Calculated properties

formula, symmetry, system, functional, remark, defect formation energy at mid-gap [eV]
monoclinic Hg2ZnTe3, Cc, "substitutional N on the Te site (N_Te), Wyckoff position 4a at (0.12, 0.43, 0.36), chemical potentials most favourable to the defect", r2SCAN+rVV10 with HSE06 band edges, -, 3.41
orthorhombic Cd4Te3S, Pmn2_1, "Te antisite on the Cd site (Te_Cd), Wyckoff position 2a at (0, 0.83, 0.46), chemical potentials most favourable to the defect", r2SCAN+rVV10 with HSE06 band edges, -, 1.45
orthorhombic CaGaO(BO3), Ccc2, "substitutional Si on the Ga site (Si_Ga), at the chemical potential limit most favorable to the defect", r2SCAN with HSE06 band edges, -, -0.49
trigonal mercury telluride (HgTe), P3_221, "Te monovacancy (V_Te), at the chemical potential limit most favorable to the defect", r2SCAN+rVV10 with HSE06 band edges, further charges may be stable, 0.72
monoclinic FePS, P2_1/c, "substitutional Br on the S site (Br_S), at the chemical potential limit most favorable to the defect", r2SCAN with HSE06 band edges, -, 2.62
trigonal Ba3P6O6N8, P-3, "substitutional Sm on the Ba site (Sm_Ba), 1a position, fractional coordinates 0, 0, 0, equilibrated with the crystal's decomposition phases", r2SCAN with HSE06 band edges, -, 1.80
P2S7, P21/c, "P vacancy, site 4e at 0.34 0.71 0.82, in the growth that favours it most", r2SCAN+rVV10 with HSE06 band edges, "From another starting structure this defect rearranged the whole cell, so a lower form exists, its energies are upper limits, and its levels may be wrong", 1.28
orthorhombic Ca4As3, Pbam, "substitutional Te on the As site (Te_As), 4g position, fractional coordinates 0.14, 0.86, 0, growth environment where the defect forms most readily", r2SCAN+rVV10 with HSE06 band edges, further charges may be stable, 0.12
tetragonal Cu6NbVTe8, P-42m, "H interstitial (H_i), at the chemical potential limit most favorable to the defect", r2SCAN+rVV10 with HSE06 band edges, -, 1.79
InAlSb2, R3m, "O on Sb's site, site 3a at 0 0 0.62, in the growth that favours it most", r2SCAN+rVV10 with HSE06 band edges, -, 3.26
Sr2ScGaS5, Cmc21, "Sc on Ga's site, in the growth that favours it most", r2SCAN with HSE06 band edges, further charges may be stable, 0.51
stannite copper zinc germanium sulfide, -, "Cu monovacancy (V_Cu), at the chemical potential limit most favorable to the defect", r2SCAN with HSE06 band edges, -, 0.15
Sr2ZnSbP, P21/m, "C on P's site, in the growth that favours it most", r2SCAN+rVV10 with HSE06 band edges, -, 2.47
hexagonal BaHfSi3O9, P-6c2, "substitutional P on the Si site (P_Si), at the chemical potential limit most favorable to the defect", r2SCAN with HSE06 band edges, -, 0.07
TlTaS3, Pnma, "S on Tl's site, in the growth that favours it most", r2SCAN with HSE06 band edges, further charges may be stable, 0.43
pyrochlore bismuth platinate, -, "native O interstitial (O_i), at the chemical potentials of the host's decomposition phases", r2SCAN with HSE06 band edges, further charges may be stable, 2.32
orthorhombic iron diarsenide (FeAs2), Pnnm, "Fe monovacancy (V_Fe), at the chemical potential limit most favorable to the defect", r2SCAN with HSE06 band edges, -, 1.90
rhombohedral Y6TeO12, R-3, "Te antisite on the Y site (Te_Y), at the chemical potential limit most favorable to the defect", r2SCAN with HSE06 band edges, further charges may be stable, 0.39
chalcopyrite CuBSe2, I-42d, "Si on B's site, in the growth that favours it most", r2SCAN with HSE06 band edges, -, 1.75
orthorhombic Sr3TeS2, Immm, "S antisite on the Te site (S_Te), at the chemical potential limit most favorable to the defect", r2SCAN+rVV10 with HSE06 band edges, "Its formation energy is below zero at every Fermi level, so either the crystal takes up this defect in bulk, or a competing phase that would limit it isn't listed", -0.14
ZrS3, P21/m, "F on S's site, site 2e at 0.74 0.25 0.45, in the growth that favours it most", r2SCAN+rVV10 with HSE06 band edges, further charges may be stable, 1.09
monoclinic In3AsP2, Cc, "substitutional Ge on the P site (Ge_P), Wyckoff position 4a at (0.38, 0.25, 0.63), chemical potentials most favourable to the defect", r2SCAN+rVV10 with HSE06 band edges, -, 0.66
FeSi-type ruthenium monosilicide, -, "substitutional As on the Si site (As_Si), at the chemical potential limit most favorable to the defect", r2SCAN with HSE06 band edges, further charges may be stable, 0.70
α-hafnium tungstate, -, "O monovacancy (V_O), Wyckoff position 4a at (0.48, 0.48, 0.48), chemical potentials most favourable to the defect", r2SCAN with HSE06 band edges, further charges may be stable, 0.24